Simulation summary

compound & space group & theory & remark & net magnetic moment per f.u. [μ_B] \\
\hline
NbMoO$_{5}$F & #6 & r²SCAN+rVV10 & - & 0.00 \\
Y$_{4}$Ir$_{2}$CuAg & #123 & DFT (r2SCAN) & - & 0.00 \\
Ca$_{16}$Al$_{24}$Cr$_{3}$O$_{60}$(SO$_{4}$) & #82 & DFT (r2SCAN) & - & 0.00 \\
CdCr$_{2}$Se$_{4}$ spinel & - & vdW-DF-cx & - & 6.00 \\
Mo7Si15BAsO48 & P1 & r²SCAN+U & the magnetic order is undecided & 2.00 \\
Mo$_{6}$CoAl & #200 & DFT (PBE) & another spin order may be lower & 0.62 \\
BaIrP & #198 & DFT (r2SCAN) & - & 0.00 \\
RbSrPuBr$_{6}$ & #163 & r²SCAN+rVV10 & - & 5.00 \\
Ti2PtAl3 & P63/mmc & DFT (r2SCAN) & another spin order may be lower & 2.38 \\
Sr$_{2}$MnP$_{2}$ & #129 & DFT (r2SCAN) & - & 0.00 \\
K$_{2}$MnTe$_{2}$ & #72 & r²SCAN+rVV10 & - & 0.00 \\
Fe$_{2}$GeO$_{5}$ & #2 & r²SCAN+U & - & 0.00 \\
V$_{4}$CrAl & #12 & DFT (r2SCAN) & - & 0.00 \\
PdCoNi & #187 & revTPSS & another spin order may be lower & 2.99 \\
Hf$_{4}$MoGe$_{3}$ & #140 & DFT (r2SCAN) & - & 0.00 \\
La$_{2}$MgIn$_{2}$ & #127 & DFT (r2SCAN) & - & 0.57 \\
CrCl$_{2}$I & #63 & optPBE-vdW & not the ground state & 3.0 \\
TcCoGa & #107 & DFT (r2SCAN) & - & 1.30 \\
PrMn$_{2}$Ge$_{2}$ & #139 & hybrid DFT (HSE06) & other calculations of this phase find no net moment & 9.78 \\
GeS2 & I-4 & r²SCAN+rVV10 & - & 0.00 \\
LaNi3Zn2 & P6/mmm & DFT (r2SCAN) & - & 0.00 \\
Cu$_{3}$VO$_{4}$ & #31 & r²SCAN+U & - & 0.00 \\
Co$_{4}$PdFe & #25 & LAK & another spin order may be lower & 10.70 \\
Co2PtPdCu2 & P-4m2 & DFT (LDA) & another spin order may be lower & 4.32 \\
Ti$_{8}$NbV$_{15}$O$_{56}$ & #146 & DFT (r2SCAN) & - & 0.00 \\